DFT results

According to r²SCAN, Sn<sub>3</sub>Rh<sub>4</sub>Sr<sub>2</sub>Ge (P-4m2) has a bandwidth of hyperbolic dispersion of 0.00 eV and a mean interband ε″ (800–2500 nm) of 42.

At the r²SCAN level, Ni<sub>2</sub>Fe (I4<sub>1</sub>/amd) shows a bandwidth of hyperbolic dispersion of 0.00 eV and a mean interband ε″ (800–2500 nm) of 27.

According to r²SCAN, PtRh<sub>2</sub>Y<sub>3</sub> (P4/mmm) has a bandwidth of hyperbolic dispersion of 0.00 eV and a mean interband ε″ (800–2500 nm) of 33.

At the r²SCAN level, Al<sub>2</sub>Ga<sub>3</sub>Y (C2/c) shows a bandwidth of hyperbolic dispersion of 0.00 eV and a mean interband ε″ (800–2500 nm) of 60.